First-principles data

At the r²SCAN, harmonic level, silver tetrathioarsenate (Ag₃AsS₄) (space group I4̄2m) shows a lowest optical phonon at Γ (negative if imaginary) by r2SCAN of -7 cm⁻¹, a highest phonon at Γ without the LO shift by r2SCAN of 361 cm⁻¹, a lowest phonon among the waves that double the cell (negative if imaginary) by r2SCAN of 17 cm⁻¹ and a top of the phonon spectrum by r2SCAN of 386 cm⁻¹.
At the r²SCAN, harmonic level, Ti₄Ag₉C₃ (space group R3̄m) shows a lowest optical phonon at Γ (negative if imaginary) by r2SCAN of 23 cm⁻¹, a highest phonon at Γ without the LO shift by r2SCAN of 708 cm⁻¹, a lowest phonon among the waves that double the cell (negative if imaginary) by r2SCAN of 12 cm⁻¹, a most imaginary phonon (negative, or 0 if there is none) by r2SCAN of 0 cm⁻¹, a top of the phonon spectrum by r2SCAN of 743 cm⁻¹ and a mean phonon frequency by r2SCAN of 244 cm⁻¹.
At the r²SCAN, harmonic level, ZrNb7 (space group Im-3m) shows a lowest optical phonon at Γ (negative if imaginary) by r2SCAN of 107 cm⁻¹, a highest phonon at Γ without the LO shift by r2SCAN of 211 cm⁻¹, a lowest phonon among the waves that double the cell (negative if imaginary) by r2SCAN of 58 cm⁻¹, a most imaginary phonon (negative, or 0 if there is none) by r2SCAN of 0 cm⁻¹, a top of the phonon spectrum by r2SCAN of 211 cm⁻¹ and a mean phonon frequency by r2SCAN of 128 cm⁻¹.
According to r²SCAN, harmonic, post-perovskite CaPtO₃ (element: Ca) has a lowest optical phonon at Γ (negative if imaginary) by r2SCAN of 107 cm⁻¹, a highest phonon at Γ without the LO shift by r2SCAN of 671 cm⁻¹, a lowest phonon among the waves that double the cell (negative if imaginary) by r2SCAN of 58 cm⁻¹, a most imaginary phonon (negative, or 0 if there is none) by r2SCAN of 0 cm⁻¹, a top of the phonon spectrum by r2SCAN of 694 cm⁻¹ and a mean phonon frequency by r2SCAN of 371 cm⁻¹.
According to r²SCAN, harmonic, Ti3CN2 (space group Immm) has a lowest optical phonon at Γ (negative if imaginary) by r2SCAN of 241 cm⁻¹, a highest phonon at Γ without the LO shift by r2SCAN of 658 cm⁻¹, a lowest phonon among the waves that double the cell (negative if imaginary) by r2SCAN of 145 cm⁻¹, a most imaginary phonon (negative, or 0 if there is none) by r2SCAN of 0 cm⁻¹, a top of the phonon spectrum by r2SCAN of 697 cm⁻¹ and a mean phonon frequency by r2SCAN of 414 cm⁻¹.
At the r²SCAN+rVV10, harmonic level, Mg4Be16Se17S3 (space group P-4m2) (element: Mg) shows a lowest optical phonon at Γ (negative if imaginary) by r2SCAN of 20 cm⁻¹, a highest phonon at Γ without the LO shift by r2SCAN of 600 cm⁻¹, a lowest phonon among the waves that double the cell (negative if imaginary) by r2SCAN of 9 cm⁻¹, a most imaginary phonon (negative, or 0 if there is none) by r2SCAN of 0 cm⁻¹, a top of the phonon spectrum by r2SCAN of 605 cm⁻¹ and a mean phonon frequency by r2SCAN of 307 cm⁻¹.
At the r²SCAN, harmonic level, ScSnO2 (space group R-3m) shows a lowest optical phonon at Γ (negative if imaginary) by r2SCAN of 67 cm⁻¹, a highest phonon at Γ without the LO shift by r2SCAN of 587 cm⁻¹, a lowest phonon among the waves that double the cell (negative if imaginary) by r2SCAN of 42 cm⁻¹, a most imaginary phonon (negative, or 0 if there is none) by r2SCAN of 0 cm⁻¹, a top of the phonon spectrum by r2SCAN of 589 cm⁻¹ and a mean phonon frequency by r2SCAN of 285 cm⁻¹.